Calculated properties

Calculations on Sr₂IrPt₃In₄ (space group P4̄m2) with vdW-DF-C09 yield a volume of the unit cell (Z = 1) of 227.3 Å³ and a volume per atom of 22.73 Å³.

With r²SCAN, we obtain for Li₂BaMg₂Si₂ (space group R3̄m) a unit cell volume (hexagonal axes, Z = 3) of 473.2 Å³.

With r²SCAN, we obtain for YGeSbTe₄ (space group Cm) a unit-cell volume (14 atoms) of 486.5 Å³ and a volume per atom of 34.75 Å³.

With r2SCAN+rVV10, we obtain for InS (space group R-3m) a cell volume (hexagonal axes) of 317.4 Å³ and a number of formula units Z of 6.

Calculations on PtPb₃Se₃Te (space group P4/mmm) with r²SCAN yield a conventional cell volume (8 atoms) of 218.1 Å³ and a volume per atom of 27.27 Å³.

Calculations on NbTi₅C₆ (space group P3̄m1) with HSE06 yield a unit cell volume of 121.9 Å³ and a number of formula units Z of 1.

Calculations on Cs4Bi3Cl3 (space group Cm) with optB88-vdW yield a unit-cell volume of 951.5 Å³ and a number of atoms in the cell of 20.

With r²SCAN, we obtain for AgPtAu₂ (space group P6̄m2) a unit cell volume of 67.14 Å³ and a number of atoms in the cell of 4.

Calculations on Sc₂RuNi (space group P4/mmm) with PBEsol yield a unit cell volume (Z = 1) of 62.30 Å³.

With r2SCAN+rVV10, we obtain for WSiO4 (space group I41md) a unit cell volume (Z = 4) of 224.4 Å³.

Calculations on PbHg4S4Se (space group R3m) with PET-OMAD-S (machine-learned potential) yield a unit cell volume (hexagonal axes) of 823.6 Å³ and a number of atoms in the cell of 30.

Calculations on Zr₂GeSiO₈ (space group Imm2) with LDA yield a volume of the unit cell of 249.9 Å³ and a number of formula units Z of 2.

Calculations on Rb₂TlSbO₄ (space group Imm2) with MACE-MPA-0 (machine-learned potential) yield a volume of the conventional unit cell of 383.5 Å³ and a number of atoms in the cell of 16.

With r²SCAN, we obtain for PON (space group I212121) a volume of the unit cell (12 atoms) of 149.0 Å³.

With PET-MAD-S 1.6 (machine-learned potential), we obtain for Li₂SrAsP (space group I4mm) a volume of the unit cell (Z = 2) of 194.6 Å³.

Calculations on Sr₂Mo₃O₈ (space group P6₃mc) with r2SCAN+U yield a unit-cell volume (26 atoms) of 352.0 Å³.